Within DFT-r2SCAN, magnesium silicide (Fm3̄m, #225) is found to have a volume of the unit cell (Z = 4) of 254.6 Å³. CaMg₄Ga₂ (P4₂/mnm, #136) was studied in DFT-r2SCAN, where its volume of the unit cell (14 atoms) equals 315.0 Å³. ordered In₀.₅Ga₀.₅BN₂ (P3m1, #156) was studied in DFT-PBE, where its volume of the unit cell equals 77.59 Å³ and its number of atoms in the cell equals 8. SrCd₂YTe₄ (P2/m, #10) was studied in DFT-r2SCAN, where its volume of the unit cell (8 atoms) equals 257.5 Å³ and its volume per atom equals 32.18 Å³. Within DFT-PBE, Ga₃Al₃NSb₅ (Pmm2, #25) is found to have a volume of the unit cell of 317.4 Å³, a number of atoms in the cell of 12 and a volume per atom of 26.45 Å³. tetragonal lanthanum oxychloride (P4/nmm, #129) was studied in rev-vdW-DF2, where its volume of the unit cell (6 atoms) equals 115.9 Å³. Within DFT-r2SCAN, Mg₂RhSi (P6₃/mmc, #194) is found to have a volume of the unit cell of 133.0 Å³ and a number of formula units Z of 2. Li₃Be₂ZnAs₃ (P3m1, #156) was studied in DFT-r2SCAN, where its volume of the unit cell equals 137.8 Å³, its number of atoms in the cell equals 9 and its volume per atom equals 15.31 Å³. Within r2SCAN+SOC, α-zirconium monosilicide (Pnma, #62) is found to have a volume of the unit cell of 141.3 Å³ and a number of atoms in the cell of 8. Within r2SCAN+rVV10, Sr₉C₂₈O₆ (P3̄, #147) is found to have a volume of the unit cell of 517.3 Å³ and a number of formula units Z of 1. Within DFT (LDA), NiTa (P4/nmm, #129) is found to have a volume of the unit cell of 55.07 Å³ and a number of formula units Z of 2. thallium bismuth sulfide (R3̄m, #166) was studied in rev-vdW-DF2, where its volume of the unit cell (hexagonal axes) equals 332.3 Å³ and its number of atoms in the cell equals 12. Within r2SCAN+rVV10, CuNi₄Se₅ (Pmma, #51) is found to have a volume of the unit cell of 664.8 Å³ and a number of formula units Z of 4. ordered Zr₀.₂₅Ti₀.₇₅Si (Pm, #6) was studied in DFT-PBE, where its volume of the unit cell (8 atoms) equals 125.5 Å³. Pt₃Ge (C2/m, #12) was studied in PET-OMat-S (machine-learned potential), where its volume of the unit cell equals 251.1 Å³ and its number of formula units Z equals 4. Within PET-MAD-S 1.6 (machine-learned potential), TiNbAlC (P6₃mc, #186) is found to have a volume of the unit cell of 112.9 Å³, a number of formula units Z of 2 and a volume per atom of 14.11 Å³. Co5Ir (P4/mmm) was studied in DFT-PBEsol, where its volume of the unit cell equals 66.47 Å³ and its number of formula units Z equals 1. Sc2TiAlN (P4/mmm) was studied in DFT-r2SCAN, where its volume of the unit cell equals 80.10 Å³ and its number of atoms in the cell equals 5. Within DFT-r2SCAN, K₂BeTiO₄ (C222₁, #20) is found to have a volume of the unit cell (Z = 4) of 456.0 Å³. Within non-SCC DFTB (tight binding), SiC (R-3m) is found to have a volume of the unit cell (hexagonal axes, Z = 6) of 132.2 Å³. RhPtBe₂ (Fm3̄m, #225) was studied in DFT-r2SCAN, where its volume of the unit cell equals 173.6 Å³, its number of atoms in the cell equals 16 and its volume per atom equals 10.85 Å³. Within PET-OMAD-S (machine-learned potential), GaScIn₂N₄ (Cm, #8) is found to have a volume of the unit cell of 183.7 Å³ and a number of formula units Z of 2. Within OFR2, Mg₂GdPt₉ (R3̄m, #166) is found to have a volume of the unit cell (hexagonal axes, Z = 3) of 626.1 Å³. Within HSE06+D3(BJ), ordered PdSe₀.₂₅S₁.₇₅ (P3m1, #156) is found to have a volume of the unit cell of 197.3 Å³, a number of atoms in the cell of 12 and a volume per atom of 16.44 Å³. SnSi₂O₆ (C222, #21) was studied in DFT-PBE, where its volume of the unit cell equals 298.0 Å³ and its number of atoms in the cell equals 18. TiPtS₂Se₂ (C2/m, #12) was studied in rev-vdW-DF2, where its volume of the unit cell (Z = 2) equals 252.8 Å³. SrMg₃Ag₂ (P6/mmm, #191) was studied in DFT-r2SCAN, where its volume of the unit cell (6 atoms) equals 145.3 Å³ and its volume per atom equals 24.21 Å³. Within DFT-PBEsol, In₂TlGaTe₄ (I222, #23) is found to have a volume of the unit cell of 476.2 Å³ and a number of atoms in the cell of 16. Within DFT-PBEsol, Pb₃STe₂ (C2/m, #12) is found to have a volume of the unit cell (12 atoms) of 367.4 Å³. NbTe3 (Cmcm) was studied in r2SCAN+D3(BJ), where its volume of the unit cell (Z = 4) equals 423.1 Å³. Within PET-OMat-S (machine-learned potential), CoAgInBi (Pmn2₁, #31) is found to have a volume of the unit cell (8 atoms) of 169.0 Å³. Within r2SCAN+rVV10, FrTiTe₂ (C2/c, #15) is found to have a volume of the unit cell of 671.5 Å³ and a number of atoms in the cell of 16.